Computed values

Crystal & Space group & Theory & Result \\
\hline
La3Ag3In & C2/m & r²SCAN & average La Bader charge 1.30 e; average Ag Bader charge -1.12 e; average In Bader charge -0.53 e \\
TiFeRuGa & I-4m2 & r²SCAN & average Ti Bader charge 1.36 e; average Fe Bader charge -0.26 e; average Ru Bader charge -1.18 e; average Ga Bader charge 0.07 e \\
orthorhombic La2Mg3Ge6 & Cmcm, No. 63 & r²SCAN & average La Bader charge 1.49 e; average Mg Bader charge 1.52 e; average Ge Bader charge -1.26 e \\
orthorhombic ZrTa14Nb & Cmmm, No. 65 & r²SCAN & average Zr Bader charge 0.94 e; average Ta Bader charge -0.07 e; average Nb Bader charge 0.08 e \\
tetragonal CaMnGa3 & I-4m2, No. 119 & r²SCAN & average Ca Bader charge 1.39 e; average Mn Bader charge 0.38 e; average Ga Bader charge -0.59 e \\
cubic Cs2LiPuCl6 & Fm-3m, No. 225 & r2SCAN+U & average Cs Bader charge 0.88 e; average Li Bader charge 0.92 e; average Pu Bader charge 2.04 e; average Cl Bader charge -0.79 e \\
ScInAl & P-6m2 & r²SCAN & average Sc Bader charge 1.33 e; average In Bader charge -1.53 e; average Al Bader charge 0.20 e \\
orthorhombic Sr3Ir4Si4 & Immm, No. 71 & r²SCAN & average Sr Bader charge 1.39 e; average Ir Bader charge -1.61 e; average Si Bader charge 0.57 e \\
Sc4NiRh & C2/c & r²SCAN & average Sc Bader charge 1.32 e; average Ni Bader charge -2.29 e; average Rh Bader charge -2.99 e \\
monoclinic C6H10N8O12Sr & C2/c, No. 15 & r2SCAN+rVV10 & average Sr Bader charge 1.72 e; average C Bader charge 0.97 e; average O Bader charge -0.75 e; average N Bader charge -0.48 e; average H Bader charge 0.53 e \\
monoclinic Ca4Co2NiC5 & C2/m, No. 12 & r²SCAN & average Ca Bader charge 1.43 e; average Co Bader charge -0.20 e; average Ni Bader charge -0.14 e; average C Bader charge -1.03 e \\
rhombohedral Y3MgPd8 & R3m, No. 160 & r²SCAN & average Y Bader charge 1.70 e; average Mg Bader charge 1.47 e; average Pd Bader charge -0.82 e \\